Simulation summary

r2SCAN predicts that a (10$\bar{1}$0) slab of Ga$_{6}$YCa$_{2}$ (t$_{film}$ ≈ 13 Å, surface ∥ parent {11-20}_hex, Sc replacing the outermost Ca) has a mean density of states in a window of roughly ±0.2 eV centred on E$_{F}$ of 0.505 states/eV per atom.